At the r2SCAN+rVV10 level, K2MgSnTe4 (#121) shows a cell volume per atom of 34 Å³/atom.
According to r2SCAN+rVV10, CsLuCdTe2Se (#63) has an enthalpy of formation of -1.3 eV/atom.